r²SCAN run on PtAg3 (space group Pm-3m) finished: Raman efficiency of the strongest peak = 0 ×10⁻⁹ per cm per sr, spectrally integrated Raman efficiency (all bands) = 0 ×10⁻⁹ per cm per sr